DFT results

Crystal, Space group, Theory, Remark, Formation energy [eV per atom], lab value
ZrMoS2Te2, P-6m2, SOGGA, doubtful: it includes the strain energy of another functional's geometry, -0.83, -
K2In2SnSe6, C2/m, r2SCAN+rVV10, -, -0.90, -
InVO2, C2/m, r2SCAN+U, -, -1.93, -
PtCuAl2, Imm2, RPA@r2SCAN, doubtful: it includes the strain energy of another functional's geometry, -0.50, -
YSc8, I4/mmm, WC, doubtful: it includes the strain energy of another functional's geometry, 0.07, -
CdNi4O8, R-3m, r2SCAN+U, -, -0.92, -
Mg3As2, P4_2/nmc, r2SCAN+rVV10, -, -0.76, Mg3As2 (phase not stated): formation enthalpy = -88.8 kcal/mol (298 K)
Rb2GeCl5Br, I4mm, LAK, doubtful: it includes the strain energy of another functional's geometry, -1.63, -
LaBO3, Ama2, DFT-r2SCAN, -, -3.26, -
Zn3InGaN4, P-43m, DFT-r2SCAN, -, 0.11, -
Hf4GaGeB2, P-6m2, OFR2, -, -0.55, -
PtPd, P-6m2, PET-OMat-S (machine-learned potential), -, -0.01, -
SnSe, Pnnm, DFT-HSE06, -, -0.42, SnSe (Pnma): formation enthalpy = -21.5 kcal/mol (298 K)
LaGeBi, Cmcm, r2SCAN+rVV10, -, -0.84, -
ZnF2, R-3m, rev-vdW-DF2, -, -2.32, "ZnF2 (P42/mnm): formation enthalpy = -764.4 kJ/mol (298 K, fluorine bomb calorimetry)"
NaPuSnCl6, P-31c, r2SCAN+U, -, -1.89, -
NdMg12, I4/mmm, DFT-r2SCAN, -, -0.06, -
Ca3Ag3Ga, C2/m, DFT-r2SCAN, -, -0.34, -
Rb5AuPu6Cl36, R3, r2SCAN+U, -, -1.71, -
Ni8Si2P, Immm, DFT-r2SCAN, -, -0.38, -
Rb2LiAlH6, Fm-3m, DFT-r2SCAN, -, -0.33, -
Mo3Rh4Ni, Cmm2, r2SCAN+rVV10, -, -0.05, -
La2RuGe2, C2/m, DFT-r2SCAN, -, -0.79, -
Li2ScO2F, P-3m1, LAK, -, -3.24, -